Computed values

C7H5FN3S4 (P-421m, No. 113) by r2SCAN+rVV10 => cell volume V 970.4 Å³, number of atoms in the cell 80, volume per atom 12.13 Å³